DFT results

Calculations on KZn2UCl8 (R-3) with r²SCAN+U yield a cell volume V (hexagonal axes, Z = 3) of 1011 Å³. With PW91, we obtain for ordered SnS₀.₅Se₀.₅ (P4/mmm, tetragonal) a cell volume V (4 atoms) of 108.3 Å³. Calculations on LuPd3 (Pm-3m) with revPBE+D3 yield a cell volume V (Z = 1) of 64.48 Å³ and a volume per atom of 16.12 Å³. Calculations on AuPt₂ (P3̄m1, trigonal) with r2SCAN yield a cell volume V of 48.01 Å³ and a number of formula units Z of 1. With r2SCAN, we obtain for B₂Al₂N₃As (Pmm2, orthorhombic) a cell volume V (8 atoms) of 79.78 Å³. With r2SCAN, we obtain for LiLuMo₃O₈ (P6₃mc, hexagonal) a cell volume V of 300.8 Å³ and a number of atoms in the cell of 26. Calculations on ScRh3B2 (P6/mmm) with r2SCAN yield a cell volume V (Z = 1) of 75.30 Å³. Calculations on Ni₃In₂Sb₂ (C2/m, monoclinic) with PBE yield a cell volume V (Z = 2) of 258.4 Å³. With PBEsol+U, we obtain for MgCdPbZnSe₄ (I4̄, tetragonal) a cell volume V (16 atoms) of 447.8 Å³. With PBEsol, we obtain for Zn₅CdTe₆ (P31m, trigonal) a cell volume V of 346.3 Å³, a number of formula units Z of 1 and a volume per atom of 28.86 Å³. With rev-vdW-DF2, we obtain for hexagonal BaZrSe₃ a cell volume V of 279.4 Å³ and a number of atoms in the cell of 10. With r²SCAN+rVV10, we obtain for Mn₄P₂Se (I4̄m2, tetragonal) a cell volume V (Z = 2) of 278.5 Å³ and a volume per atom of 19.89 Å³. With r²SCAN+rVV10, we obtain for Rb2CdGeSe4 (I-42m) a cell volume V (16 atoms) of 462.1 Å³. With PET-OMAD-S+D3(BJ) (machine-learned potential), we obtain for AuScSe₂ (P3m1, trigonal) a cell volume V of 87.82 Å³ and a number of atoms in the cell of 4. Calculations on ordered Y₃Al₀.₅Ga₀.₅Se₂ (C2/m, monoclinic) with HSE06 yield a cell volume V of 593.5 Å³ and a number of atoms in the cell of 24. With HSE06, we obtain for β-Ge3N4 (P63/m) a cell volume V of 172.1 Å³ and a number of formula units Z of 2. With r²SCAN+D3(BJ)-ATM, we obtain for Ti₂AlC (R3m, rhombohedral) a cell volume V (hexagonal axes) of 164.7 Å³ and a number of formula units Z of 3. Calculations on rutile HfO₂ with r2SCAN yield a cell volume V of 74.38 Å³ and a number of formula units Z of 2. Calculations on ordered PbSe₀.₅Te₀.₅ (P3̄m1, trigonal) with PET-OMAD-S (machine-learned potential) yield a cell volume V (16 atoms) of 611.2 Å³. With r²SCAN+rVV10, we obtain for Ca₃As₂ (P3̄m1, trigonal) a cell volume V (5 atoms) of 139.8 Å³ and a volume per atom of 27.96 Å³. Calculations on TlP6Cl (P1) with r2SCAN yield a cell volume V (Z = 2) of 394.4 Å³. With r2SCAN, we obtain for WRe₂Co (Cmcm, orthorhombic) a cell volume V (16 atoms) of 222.9 Å³ and a volume per atom of 13.93 Å³. Calculations on Ag₂BC₂ (I4/mmm, tetragonal) with SevenNet-l3i5 (machine-learned potential) yield a cell volume V (10 atoms) of 127.6 Å³. With HSE06, we obtain for Ba₂SrIn₃Sn₃H₃ (R3, rhombohedral) a cell volume V (hexagonal axes, 36 atoms) of 940.0 Å³.